Computed values

Task: estimate the r2SCAN meta-GGA result for Ga5Cu6Mg2 (No. 200).
Answer: dNN(Cu–Ga) 2.44 Å and dNN(Mg–Cu) 2.82 Å

Task: estimate the r2SCAN meta-GGA result for HfEuGe2O7 (No. 5).
Answer: dNN(Ge–O) 1.73 Å, dNN(Hf–O) 2.05 Å and dNN(Eu–O) 2.39 Å

Task: estimate the r2SCAN meta-GGA result for Zn3V2Nb4C3 (No. 15).
Answer: dNN(V–C) 2.03 Å, dNN(Nb–C) 2.16 Å and Zn–Zn nearest-neighbor distance 2.62 Å

Task: estimate the r2SCAN+rVV10 result for Sr4Te3 (No. 166).
Answer: dNN(Sr–Te) 3.31 Å

Q: What does r2SCAN meta-GGA give for Sc4AuC2Bi (P-6m2)?
A: The dNN(Sc–C) is 2.28 Å, the dNN(Sc–Au) is 2.88 Å and the dNN(Sc–Bi) is 3.21 Å.

Q: What does r2SCAN meta-GGA give for AlMg2Si2 (No. 127)?
A: The Si–Si nearest-neighbor distance is 2.34 Å, the dNN(Al–Si) is 2.57 Å and the dNN(Mg–Si) is 2.76 Å.

Q: What does r2SCAN meta-GGA give for YAu6In (Pmm2)?
A: The Au–Au nearest-neighbor distance is 2.84 Å, the dNN(Au–In) is 2.94 Å and the dNN(Y–Au) is 2.94 Å.

Q: What does r2SCAN+U give for ULiNa2O4 (No. 139)?
A: The dNN(U–O) is 2.00 Å, the dNN(Li–O) is 2.26 Å and the dNN(Na–O) is 2.33 Å.

Q: What does r2SCAN+rVV10 give for ZnIn2Se2S2 (C2)?
A: The dNN(Zn–S) is 2.34 Å, the dNN(Zn–Se) is 2.46 Å and the dNN(In–S) is 2.49 Å.

Q: What does r2SCAN+rVV10 give for La6Sn2Te3Se (C2/m)?
A: The dNN(La–Se) is 3.14 Å, the dNN(La–Sn) is 3.14 Å and the dNN(La–Te) is 3.27 Å.

Q: What does r2SCAN+rVV10 give for BaAg2GeSeS3 (P1)?
A: The dNN(Ge–S) is 2.22 Å, the dNN(Ge–Se) is 2.36 Å, the dNN(Ag–S) is 2.47 Å and the dNN(Ba–S) is 3.28 Å.

Q: What does r2SCAN+rVV10 give for C2H7N7 (No. 62)?
A: The dNN(H–N) is 1.02 Å, the dNN(C–H) is 1.09 Å, the dNN(C–N) is 1.31 Å and the N–N nearest-neighbor distance is 1.31 Å.

Q: What does r2SCAN meta-GGA give for NbV4Sn (F-43m)?
A: The V–V nearest-neighbor distance is 2.48 Å, the dNN(Nb–V) is 2.96 Å and the dNN(V–Sn) is 2.97 Å.

Task: estimate the r2SCAN meta-GGA result for TiMn2Na2S6 (No. 12).
Answer: dNN(Mn–S) 2.36 Å, dNN(Ti–S) 2.40 Å and dNN(Na–S) 2.80 Å

Q: What does r2SCAN meta-GGA give for Ga6AgPd2 (No. 12)?
A: The Ga–Ga nearest-neighbor distance is 2.46 Å, the dNN(Pd–Ga) is 2.56 Å and the dNN(Ag–Ga) is 2.63 Å.

Task: estimate the r2SCAN+rVV10 result for C19H14N2O3 (No. 2).
Answer: dNN(H–N) 1.02 Å, dNN(C–H) 1.08 Å, dNN(C–O) 1.22 Å, dNN(C–N) 1.33 Å and C–C nearest-neighbor distance 1.38 Å

Q: What does r2SCAN meta-GGA give for Zn3CaGe2 (No. 12)?
A: The dNN(Zn–Ge) is 2.48 Å and the dNN(Ca–Ge) is 3.09 Å.

Task: estimate the r2SCAN meta-GGA result for Ti2FeP (P21/m).
Answer: dNN(Fe–P) 2.28 Å and dNN(Ti–Fe) 2.48 Å

Q: What does r2SCAN+U give for CeTlNa2I6 (No. 146)?
A: The dNN(Ce–I) is 3.16 Å, the dNN(Na–I) is 3.19 Å and the dNN(Tl–I) is 3.43 Å.

Task: estimate the r2SCAN meta-GGA result for IrPtRbO6 (No. 149).
Answer: dNN(Ir–O) 1.92 Å, dNN(Pt–O) 1.97 Å and dNN(Rb–O) 2.89 Å

Task: estimate the r2SCAN+rVV10 result for C15H9NO3 (No. 2).
Answer: dNN(C–H) 1.08 Å, dNN(C–O) 1.22 Å, dNN(C–N) 1.36 Å and C–C nearest-neighbor distance 1.37 Å

Task: estimate the r2SCAN meta-GGA result for β-USi2 (No. 191).
Answer: Si–Si nearest-neighbor distance 2.32 Å and dNN(U–Si) 3.06 Å

Task: estimate the r2SCAN meta-GGA result for IrNiY2 (No. 38).
Answer: dNN(Ni–Ir) 2.52 Å, dNN(Y–Ni) 2.91 Å and dNN(Y–Ir) 2.92 Å

Task: estimate the r2SCAN meta-GGA result for Li3TmSc2Se6 (C2/m).
Answer: dNN(Sc–Se) 2.72 Å, dNN(Li–Se) 2.74 Å and dNN(Tm–Se) 2.79 Å

Task: estimate the r2SCAN+rVV10 result for SnSbF5 (No. 57).
Answer: dNN(Sb–F) 1.95 Å and dNN(Sn–F) 2.15 Å

Task: estimate the r2SCAN+U result for Co2Ba2CsF11 (No. 119).
Answer: dNN(Co–F) 1.90 Å, dNN(Ba–F) 2.76 Å and dNN(Cs–F) 3.10 Å

Task: estimate the r2SCAN meta-GGA result for Al2FrF7 (No. 10).
Answer: dNN(Al–F) 1.71 Å and dNN(Fr–F) 3.03 Å

Task: estimate the r2SCAN+rVV10 result for ZnInGaSe3S (P1).
Answer: dNN(Ga–S) 2.29 Å, dNN(Zn–S) 2.34 Å, dNN(Ga–Se) 2.41 Å and dNN(In–S) 2.49 Å

Task: estimate the r2SCAN meta-GGA result for Cu3PtLa3 (No. 44).
Answer: Cu–Cu nearest-neighbor distance 2.53 Å, dNN(Pt–Cu) 2.55 Å, dNN(La–Pt) 2.95 Å and dNN(La–Cu) 2.96 Å

Q: What does r2SCAN+rVV10 give for In5YI8 (No. 5)?
A: The dNN(Y–I) is 3.04 Å and the dNN(In–I) is 3.19 Å.

Task: estimate the r2SCAN meta-GGA result for LaRhPdGe2 (P4/nmm).
Answer: dNN(Rh–Ge) 2.44 Å, dNN(Pd–Ge) 2.56 Å and dNN(La–Ge) 3.26 Å

Q: What does r2SCAN meta-GGA give for Pt2Ni2ZrHf2As4 (No. 6)?
A: The dNN(Ni–As) is 2.35 Å, the dNN(Pt–As) is 2.46 Å, the dNN(Hf–As) is 2.61 Å, the dNN(Zr–As) is 2.72 Å and the dNN(Hf–Ni) is 2.74 Å.